DFT results

formula  symmetry  case  functional  remark  result
a-B–C–N–H (58 at.% B, 8 at.% C, 29 at.% N and 5 at.% H, mass density 2.771 g cm⁻³)  -  -  r²SCAN+rVV10  a learned potential made the glass  P 6.7 GPa
Sc2FeCo2 intermetallic  Immm, orthorhombic  -  r²SCAN  -  per-atom electron population of the occupied Sc(3d) states 1.9; occupied Sc 3d band center relative to the Fermi level -1.97 eV; per-atom electron population of the occupied Fe(3d) states 6.7; occupied Fe 3d band center relative to the Fermi level -2.66 eV; per-atom electron population of the occupied Co(3d) states 7.9; occupied Co 3d band center relative to the Fermi level -2.17 eV
C4H13N3NiO6V2  P-1, triclinic  -  HSE  -  calculated Eg^dir 2.98 eV
PuAl3  Pm-3m  -  r²SCAN  -  abs. cross section per particle volume (small sphere in water, 400–700 nm) 12 μm²/μm³; abs. cross section per particle volume (small sphere in water, 700–1350 nm) 4.0 μm²/μm³
LaSbTe  Pnma, orthorhombic  -  r²SCAN+rVV10  -  C11 94.6 GPa; C12 31.8 GPa; C13 28.2 GPa; C22 108 GPa; C23 44.5 GPa; C33 95.3 GPa
HfPdIn intermetallic  P31m, trigonal  tin dopant on an indium site (Sn_In), 1 out of 9  r²SCAN  -  average DOS within approximately ±0.4 eV of the Fermi level 0.447 states/eV per atom
Ba2ScO3F  I4mm, tetragonal  oxygen antisite on the fluorine site (O_F), optimal growth conditions for forming the defect  r²SCAN with HSE06 band edges  further charges may be stable  formation energy in the 0 charge state with the Fermi level at the valence band maximum 0.43 eV; formation energy in the -1 charge state with the Fermi level at the valence band maximum 1.40 eV
Y8InSb3Te4  R-3m, rhombohedral  -  r²SCAN+rVV10  -  K0 62 GPa
Sr2Ni2In intermetallic  Cmmm, orthorhombic  -  r²SCAN  -  width of the photon-energy range with hyperbolic dispersion 0.00 eV; interband ε2 averaged over 800–2500 nm 27
PbSn3Te4  Cmmm  -  GGA-PBEsol  -  a-axis lattice constant 8.960 Å; lattice constant b 12.66 Å; length of lattice vector c 4.469 Å; crystallographic density Dx 7.035 g/cm^3; mean nearest-neighbour distance 3.147 Å; mean interatomic distance between tellurium and its 6 nearest neighbouring atoms 3.164 Å
PaNbO5  P2221  -  r²SCAN shifted to the HSE06 gap  -  long-wavelength refractive index 2.13; ε∞ 4.54; refractive index at 589 nm 2.19; optical anisotropy Δn in the long-wavelength limit 0.106; birefringence at a wavelength of 589 nm 0.105; reciprocal dispersive power 26
LiRhO2 (lithium rhodium oxide)  Fd-3m, cubic  conduction electrons  r²SCAN + spin-orbit coupling  -  Seebeck coefficient at 900 K and a carrier concentration of 1e+18 cm⁻³ -797 uV/K; Seebeck coefficient at 900 K and a carrier concentration of 1e+19 cm⁻³ -599 uV/K; Seebeck coefficient at 900 K and a carrier concentration of 1e+20 cm⁻³ -401 uV/K; Seebeck coefficient at 900 K and a carrier concentration of 1e+21 cm⁻³ -208 uV/K